Computed values

Sc2HfN (Immm) | r2SCAN+D3(BJ) | average volume per atom: 17.8 Å3/atom
hafnium titanium silicide (HfTi3Si4) (Pm) | DFT-r2SCAN | average volume of hafnium atoms by Bader partitioning: 14.2 Å^3 | average volume of titanium atoms by Bader partitioning: 10.8 Å^3 | average volume of silicon atoms by Bader partitioning: 19.0 Å^3
KPbAsF6 (P3) | DFT-HSE06 | theoretical minimum vertical gap between the valence and conduction bands: 6.68 eV | bandgap calculated with spin–orbit coupling (SOC): 5.52 eV | theoretical smallest direct gap including spin–orbit coupling (SOC): 6.23 eV
hafnium oxide (Pca21), Si_Hf–O_i complex | DFT-HSE06 (remark: some electrons of Si_Hf–O_i(-4) may be the host's own) | association energy (positive if bound) for Fermi level at the conduction band minimum: 0.29 eV
gold titanium fluoride (AuTiF6) (P-1) | r2SCAN+U+rVV10 | intralayer electron effective mass: 8.9 mₑ | electron effective mass mn* (density of states): 17 mₑ | effective density of states at the conduction band edge at room temperature: 1.8e+21 cm⁻³ | ΔE to next CB (same spin): 1.52 eV | hole effective mass: 29 mₑ | hole eff. mass (in-plane): 20 mₑ
europium yttrium fluoride (EuY2F8) (Cm) | DFT-r2SCAN | formation energy: -4.37 eV/atom
potassium zinc antimonide (KZnSb) (P63/mmc) | r2SCAN+rVV10 | G-modulus: 22.3 GPa | E: 53.8 GPa | Poisson's ratio (μ): 0.21 | calculated density: 4.12 g/cc | inverse volume compressibility: 25.6 GPa | Ranganathan–Ostoja-Starzewski anisotropy index: 1.5
sodium hexachlorohafnate (R-3), at a temperature of 300 K | r2SCAN+rVV10 | median group velocity of heat-carrying phonons along the direction of lowest thermal conductivity: 1.0 km s⁻¹ | median relaxation time τ of the heat carriers in the most thermally resistive direction: 9.4 ps